Computed values

DFT (r2SCAN) gives lead cadmium sulfide (Pb3Cd2S5) [I4/mmm, tetragonal] a unit cell volume (Z = 2) of 486.0 Å³.